DFT results

- Ba2YSe3 (C2/m): r²SCAN+rVV10 Y–Se nearest-neighbor distance 2.94 angstrom, Ba–Se nearest-neighbor distance 3.15 angstrom
- KAgSbSe<sub>3</sub> (P2<sub>1</sub>/m): r²SCAN+rVV10 Ag–Se nearest-neighbor distance 2.66 angstrom, Sb–Se nearest-neighbor distance 2.75 angstrom, K–Se nearest-neighbor distance 3.31 angstrom
- La<sub>10</sub>MgTi<sub>7</sub>O<sub>30</sub> (P3): DFT (r2SCAN) Ti–O nearest-neighbor distance 1.83 angstrom, Mg–O nearest-neighbor distance 2.04 angstrom, La–O nearest-neighbor distance 2.38 angstrom
- Co<sub>3</sub>FeN<sub>4</sub> (I-42m): DFT (r2SCAN) Fe–N nearest-neighbor distance 1.79 angstrom, Co–N nearest-neighbor distance 1.85 angstrom
- Zr<sub>3</sub>Mn<sub>8</sub>In (P3m1): DFT (r2SCAN) shortest Mn–Mn distance 2.55 angstrom, Zr–Mn nearest-neighbor distance 2.98 angstrom, shortest Zr–Zr distance 2.98 angstrom, Mn–In nearest-neighbor distance 3.00 angstrom
- α-AgI<sub>3</sub>O<sub>8</sub>: DFT (r2SCAN) I–O nearest-neighbor distance 1.79 angstrom, Ag–O nearest-neighbor distance 2.41 angstrom
- YRu<sub>2</sub>SiC (Cmcm): DFT (r2SCAN) Ru–C nearest-neighbor distance 1.86 angstrom, Ru–Si nearest-neighbor distance 2.46 angstrom, Y–C nearest-neighbor distance 2.66 angstrom
- Tl<sub>2</sub>Cu<sub>2</sub>SnBr<sub>6</sub> (C2/m): r²SCAN+rVV10 Cu–Br nearest-neighbor distance 2.34 angstrom, Sn–Br nearest-neighbor distance 2.93 angstrom, Tl–Br nearest-neighbor distance 3.30 angstrom